Computed values

At the r2SCAN level, CaZnSn [P63/mmc] shows a plasma frequency of 1.55 eV, a rms Fermi velocity of 5.13 ×10⁵ m/s, a resistivity times mean free path of 123 ×10⁻¹⁶ Ω m², a lowest plasma frequency of 0.74 eV, a highest plasma frequency of 1.83 eV and a resistivity times mean free path along best axis of 92.8 ×10⁻¹⁶ Ω m².